Formula	Symmetry	Theory	Remark	Result
MnRh<sub>2</sub>Pt<sub>6</sub>	C2/m	SevenNet-0 (machine-learned potential)	not the ground state	unit cell volume 269.4 Å³; number of atoms in the cell 18
HfTiIr	Imma	PET-OMat-S (machine-learned potential)	-	volume of the unit cell 208.8 Å³; number of formula units Z 4
HfCoGe	Pnma	DFT (r2SCAN)	-	unit-cell volume 178.5 Å³; number of atoms in the cell 12
diamond-cubic Ge	Fd-3m	SevenNet-l3i5 (machine-learned potential)	-	conventional cell volume (8 atoms) 190.0 Å³
MnPdTe	Pnma	DFT (r2SCAN)	-	unit-cell volume 242.9 Å³; number of atoms in the cell 12
Cd<sub>2</sub>Bi	P6/mmm	MACE-MPA-0 (machine-learned potential)	doubtful: it relaxed to a cell whose proportions differ from the given one's by over 8%	unit cell volume 80.77 Å³; number of formula units Z 1
ordered ScGa<sub>0.5</sub>Al<sub>0.5</sub>	Fm-3m	DFT (r2SCAN)	-	conventional cell volume (16 atoms) 302.4 Å³
Rb<sub>5</sub>AgO<sub>2</sub>Te	P4/mmm	DFT (r2SCAN)	-	unit cell volume (Z = 1) 308.1 Å³